Calculated properties

With r2SCAN meta-GGA, we obtain for Co4 Y11 Zn9 (Cmmm, No. 65) an average Bader charge of Y of 1.46 e, an average Bader charge of Co of -1.35 e and an average Bader charge of Zn of -1.19 e. With r2SCAN meta-GGA, we obtain for Ag1 Mn1 O1 Se1 (P4/nmm, No. 129) an unscreened intraband plasma energy of 1.90 eV, a smallest eigenvalue of the unscreened plasma frequency tensor of 0.37 eV, a lowest plasmon energy of 1.85 eV, an extent of the optically clear region above the plasmon energy of 0.46 eV, a solar absorptance of an opaque sample of 58 % and a luminous transmittance of a 10 nm thick film of 83 %. With r²SCAN+rVV10 with HSE06 band edges, we obtain for Li on Mg's site in MgZnSe2 (P-4m2) (in the growth that favours it most) a defect formation energy ΔH_D,q (q = +1, E_F = E_V) of 0.96 eV, a defect formation energy ΔH_D,q (q = 0, E_F = E_V) of 0.99 eV and a defect formation energy ΔH_D,q (q = -1, E_F = E_V) of 1.60 eV. Calculations on Mn1 O4 Ta1 (P-1, No. 2) (at 300 K) with r²SCAN+U yield a median mean free path (MFP) of heat-conducting phonons of 49 nm, a median heat-carrier speed of 2.9 km s⁻¹ and a κ-weighted median phonon relaxation time of 13 ps. Calculations on Ni2 Ru1 Ta1 (P4/mmm, No. 123) with r2SCAN meta-GGA yield an interband ε_2 averaged over 800–2500 nm of 35. Calculations on perovskite-type GdRh3B with r2SCAN meta-GGA yield an electric field gradient V_zz at Gd of 0.00 ×10²¹ V/m², an electric field gradient V_zz at Rh of -4.35 ×10²¹ V/m², a rhodium electric field gradient (EFG) asymmetry parameter of 0.00 and an electric field gradient V_zz at B of 0.00 ×10²¹ V/m². Calculations on H6 Na1 Rb2 Rh1 (P-3m1, No. 164) (at 300 K) with r2SCAN meta-GGA yield a median mean free path (MFP) of heat-conducting phonons of 18 nm, a median heat-carrier speed of 1.9 km s⁻¹ and a κ-weighted median phonon relaxation time of 10 ps. With r²SCAN+rVV10, we obtain for orthorhombic Ag2BaSnSe4 (001) covered by rhombohedral RbNdO2 (10-14) an interface separation energy of 0.328 J/m^2, a minimum atom–atom distance between film and substrate of 3.28 Å and an interface dipole potential of -0.784 eV. Calculations on Nb2Rh2B3 (Pc) with r2SCAN meta-GGA yield a ΔE_f of -0.65 eV/atom. With r²SCAN+rVV10, we obtain for C14H10ClN3O3S (P-1, No. 2) a m_e*[100] of 2.5 mₑ. When Ag1 Ga1 Te2 (chalcopyrite, I-42d) is measured, the band gap is 1.32 eV (300 K). Calculations on Ag1 Ga1 Te2 (P-4m2, No. 115) with B1WC yield a calculated E_gap of 0.53 eV. Calculations on Ge1 Li1 Sb1 Te3 (P3m1, No. 156) with HSE06 hybrid DFT yield a calculated E_gap of 1.11 eV. With r²SCANh, we obtain for Ag1 Cl2 Cs2 F4 Tl1 (I4/mmm, No. 139) a V/N of 23.4 Å³ per atom. Calculations on K2 Pt1 Te2 (Immm, No. 71) with r²SCAN+rVV10 yield a band gap pressure coefficient of 4.9 meV/GPa, a calculated slope of E_g versus the natural logarithm of volume of -0.13 eV, a calculated change in the smallest direct energy gap per unit volumetric strain of -0.73 eV and a bulk modulus of 26.7 GPa. Calculations on the Co_Zn defect in As2 O8 Zn3 (P2_1/c, No. 14) (site 2a at 0 0 0) with r²SCAN with HSE06 band edges (remark: further charges may be stable) yield a 0–0 transition energy for electron capture starting from charge state +1 of 2.73 eV, a lattice relaxation energy for electron capture by the +1 charge state of 0.83 eV, a mean energy of the phonons coupled to electron capture by a center of charge +1 of 73 meV, a lower bound to the Huang-Rhys S factor for electron capture at a centre in charge state +1 of 11.4 and an emission maximum assuming radiative electron capture by a center of charge +1 of 1.90 eV. Calculations on B1 Cl2 K1 O3 Zn2 (R32, No. 155) with r2SCAN meta-GGA yield an elastic modulus c11 of 95.9 GPa, an elastic modulus c12 of 38.2 GPa, an elastic modulus c13 of 19.3 GPa, an elastic modulus c33 of 28.4 GPa, an elastic modulus c44 of 7.0 GPa and an elastic modulus c14 of 3.2 GPa. Calculations on As1 Ni2 Y5 (I4/mcm, No. 140) with r2SCAN meta-GGA yield an average Bader charge of Y of 1.32 e, an average Bader charge of Ni of -2.15 e and an average Bader charge of As of -2.14 e. Calculations on Mg5 Si3 (I4/mcm, No. 140) with r2SCAN meta-GGA yield a shear modulus of elasticity of 24.0 GPa, an E of 63.2 GPa, a Poisson coefficient of 0.32, a ρ of 2.21 g cm⁻³, a bulk modulus of 55.5 GPa and a universal anisotropy index (5G_V/G_R + K_V/K_R − 6) of 1.3. With r²SCAN+rVV10, we obtain for As1 Mg2 P3 Sn2 (C2, No. 5) (at 600 K) a cubic anharmonic force as a percentage of the harmonic force at classical thermal displacements of 26, a 4ph percentage of the scattering rate of heat-carrying modes of 15 and a coherence contribution to lattice thermal conductivity in percent of 2. With r2SCAN meta-GGA, we obtain for Ge4 Mn1 Ni15 (P4/mmm, No. 123) (remark: the magnetic order is undecided) a maximum on-site magnetic moment of 3.60 μB, a μ_0M_s of 0.39 T, a magnitude of the spin polarisation of the Fermi-level density of states of 53 % and a FM stabilisation energy against the most favourable competing order of 1 meV per magnetic atom. With r2SCAN meta-GGA, we obtain for Al1 Hf1 Rh2 (I4/mmm, No. 139) a position of the reflectivity dip of 440 nm and a reflectance at the dip of 36 %. With r2SCAN meta-GGA, we obtain for Cd1 S3 Te1 Zn3 (P3m1, No. 156) (at 2 GPa) a lowest zone-centre optic mode frequency (negative when imaginary) of 37.81 cm-1. Calculations on Cs2 F4 Mn1 (I4/mmm, No. 139) with DFT-LDA yield a magnetic moment of 0.00 μ_B/atom. With r²SCAN+rVV10, we obtain for cubic TaN (100) covered by tetragonal MoO2 (001) an interface separation energy of 2.61 J/m^2, a minimum atom–atom distance between film and substrate of 1.89 Å and a contact potential of 1.23 eV. With r²SCAN+rVV10 with HSE06 band edges, we obtain for monoclinic InSe a p-type Fermi-level pinning energy relative to the valence band maximum of -0.28 eV and a depth of the n-type pinning level below E_C of -0.23 eV. Calculations on Ti3V2P3 (P63/mcm) with r2SCAN meta-GGA yield an average Bader charge of Ti of 1.23 e, an average Bader charge of V of 0.86 e and an average Bader charge of P of -1.80 e. Calculations on Pb5 S1 Se1 Te3 (R3m, No. 160) with DFT-LDA yield a lowest zone-centre optic mode frequency (negative when imaginary) of 22.07 cm-1. Calculations on In3 La1 Pt1 (I4mm, No. 107) (+1% biaxial strain in the (001) plane) with HSE06 hybrid DFT yield a lowest zone-centre optic mode frequency (negative when imaginary) of 35.33 cm-1. With r2SCAN meta-GGA, we obtain for the C2 Ga1 Ti4 (001) surface (Cmcm, No. 63) (top layer TiGa, then Ti) a work function of 4.13 eV. With r2SCAN meta-GGA, we obtain for In5 Ni1 Pd1 Sr1 (Imm2, No. 44) a N_4d(E_F) of Sr in states/(eV·Sr atom) of 0.25, a N_3d(E_F) of Ni in states/(eV·Ni atom) of 0.38, a N_4d(E_F) of Pd in states/(eV·Pd atom) of 0.14, a N_5s(E_F) of In in states/(eV·In atom) of 0.041 and a N_5p(E_F) of In in states/(eV·In atom) of 0.24. Calculations on LaNiAl9 (P63/mmc) with r2SCAN meta-GGA yield an elastic modulus c11 of 110 GPa, an elastic modulus c12 of 72.6 GPa, an elastic modulus c13 of 63.0 GPa, an elastic modulus c33 of 180 GPa and an elastic modulus c44 of 50.7 GPa. Calculations on AgCdVO4 (Pnma) with HSE06 hybrid DFT yield a calculated min. direct gap of 3.63 eV and a calculated band gap with SOC of 3.49 eV.